r2SCAN meta-GGA gives Eu₅Li₂O₈ (space group C2/m) a C44 of 32.4 GPa, a C55 of 80.4 GPa, a C66 of 55.9 GPa, a C15 of -24.9 GPa, a C25 of -10.1 GPa and a C35 of 12.7 GPa.

r2SCAN meta-GGA predicts that La2WCrC3 (space group Cm) has a C11 of 218 GPa, a C12 of 90.4 GPa, a C13 of 77.2 GPa, a C22 of 185 GPa, a C23 of 36.1 GPa and a C33 of 248 GPa.

r2SCAN meta-GGA gives Sb₆O₁₅S₂ (space group Ccc2) a C11 of 61.5 GPa, a C12 of 33.5 GPa, a C13 of 25.7 GPa, a C22 of 63.4 GPa, a C23 of 26.3 GPa and a C33 of 76.8 GPa.

r2SCAN+rVV10 predicts that La₃SiTe₂ (space group Immm) has a C44 of 21.4 GPa, a C55 of 62.9 GPa and a C66 of 20.9 GPa.

r2SCAN meta-GGA gives Ga₅W₂ (space group P4/mbm) a C11 of 257 GPa, a C12 of 110 GPa, a C13 of 72.6 GPa, a C33 of 403 GPa, a C44 of 49.6 GPa and a C66 of 88.9 GPa.

r2SCAN meta-GGA predicts that Al₉KO₁₄ (space group P2₁/c) has a C44 of 112 GPa, a C55 of 84.7 GPa, a C66 of 93.2 GPa, a C15 of 2.1 GPa, a C25 of 13.3 GPa and a C35 of 18.2 GPa.

r2SCAN meta-GGA gives Ag₂Ba₂F₇ (space group C2/m) a C11 of 56.0 GPa, a C12 of 37.5 GPa, a C13 of 44.5 GPa, a C22 of 110 GPa, a C23 of 47.7 GPa and a C33 of 78.6 GPa.

r2SCAN meta-GGA gives Bi₂VZr₃Hf₃ (space group P-62m) a C11 of 161 GPa, a C12 of 92.1 GPa, a C13 of 76.0 GPa, a C33 of 131 GPa and a C44 of 74.4 GPa.

r2SCAN+rVV10 predicts that C16H8F4I2N4 (space group P-1) has a C44 of 11.5 GPa, a C55 of 13.0 GPa, a C66 of 24.4 GPa, a C14 of -7.9 GPa, a C15 of 4.2 GPa and a C16 of -14.6 GPa.

r2SCAN+U predicts that CrAg₂F₇ (space group C2/c) has a C44 of 14.9 GPa, a C55 of 24.2 GPa, a C66 of 28.1 GPa, a C15 of 20.3 GPa, a C25 of 8.8 GPa and a C35 of 9.4 GPa.

r2SCAN+U predicts that VMoF6 (space group R-3) has a C15 of -8.2 GPa.

r2SCAN meta-GGA predicts that ordered IrSn₀.₇₅Si₀.₂₅ (space group Pm) has a C46 of -6.7 GPa.

r2SCAN+rVV10 gives lead titanium oxide (PbTiO₃) (space group C2/m) (remark: elastically unstable) a C44 of 31.2 GPa, a C55 of 31.6 GPa, a C66 of 18.7 GPa, a C15 of 22.7 GPa, a C25 of 16.5 GPa and a C35 of 11.8 GPa.

r2SCAN meta-GGA predicts that Sc4Ru3Pt (space group R-3m) has a C11 of 242 GPa, a C12 of 107 GPa, a C13 of 116 GPa, a C33 of 237 GPa, a C44 of 78.0 GPa and a C14 of 12.7 GPa.

r2SCAN+U gives ScVP₂O₈ (space group C2/m) a C44 of 71.8 GPa, a C55 of 91.2 GPa, a C66 of 53.8 GPa, a C15 of -8.8 GPa, a C25 of -1.2 GPa and a C35 of 0.5 GPa.

r2SCAN meta-GGA gives ReSi₂O₁₅P₃ (space group P-1) a C44 of 22.6 GPa, a C55 of 56.2 GPa, a C66 of 57.0 GPa, a C14 of 5.2 GPa, a C15 of -16.9 GPa and a C16 of -2.5 GPa.

r2SCAN+rVV10 predicts that CH4LiO3P (space group P21/c) has a C11 of 31.8 GPa, a C12 of 12.8 GPa, a C13 of 9.0 GPa, a C22 of 44.3 GPa, a C23 of 18.7 GPa and a C33 of 30.9 GPa.

r2SCAN meta-GGA predicts that SnAgSbS₄ (space group Imma) has a C11 of 95.0 GPa, a C12 of 38.8 GPa, a C13 of 52.6 GPa, a C22 of 89.2 GPa, a C23 of 53.7 GPa and a C33 of 77.0 GPa.

r2SCAN meta-GGA gives Mn₄V₃Ge (space group Pmmm) a C11 of 177 GPa, a C12 of 64.6 GPa, a C13 of 69.0 GPa, a C22 of 219 GPa, a C23 of 25.2 GPa and a C33 of 218 GPa.

r2SCAN meta-GGA predicts that InZr₃N (space group Cmcm) has a C44 of 80.8 GPa, a C55 of 96.4 GPa and a C66 of 99.7 GPa.

r2SCAN+rVV10 predicts that PtI2Cl2 (space group Cmmm) has a C44 of 20.8 GPa, a C55 of 10.7 GPa and a C66 of 9.8 GPa.

r2SCAN meta-GGA predicts that WAgCa₂O₆ (space group P2₁/c) (remark: elastically unstable) has a C46 of 14.9 GPa.

r2SCAN meta-GGA gives Al₈Fe₄Y (space group I4/mmm) a C11 of 279 GPa, a C12 of 36.0 GPa, a C13 of 41.9 GPa, a C33 of 263 GPa, a C44 of 71.4 GPa and a C66 of 78.6 GPa.

r2SCAN meta-GGA gives Cu₂LuSi₂ (space group I4/mmm) a C11 of 221 GPa, a C12 of 63.6 GPa, a C13 of 89.9 GPa, a C33 of 237 GPa, a C44 of 95.4 GPa and a C66 of 65.9 GPa.